First-principles data

| Crystal | Space group | Functional | Remark | Result |
|---|---|---|---|---|
| FeIr4Mn3 | Pmmm, orthorhombic | r²SCAN | - | energy above hull 30 meV/atom; cohesive energy 5.73 eV/atom; states at Fermi level 0.66 per eV per atom; unenhanced Sommerfeld coefficient 12.40 mJ/(mol K²); density 15.2 g/cm³; formation energy with spin-orbit coupling -0.375 eV/atom |
| Ag3Ba3Ga8 | Immm, orthorhombic | r²SCAN | - | energy above hull 83 meV/atom; cohesive energy 3.03 eV/atom; states at Fermi level 0.40 per eV per atom; unenhanced Sommerfeld coefficient 13.2 mJ/(mol K²); density 6.70 g/cm³ |
| Tb3Y2Ru2O12 | C2/m | PBEsol+DMFT | - | electronic heat capacity coefficient γ 81.43 mJ/(mol K²) |
| Au2Pb co-doped with Fe (6 of 16 Au sites) and Ga (2 of 8 Pb sites) | - | r²SCAN | it fails the test of stability | volume change on forming from the elements -1.45 %; heat of formation 0.0857 eV/atom; energy above competing phases 0.17 eV/atom |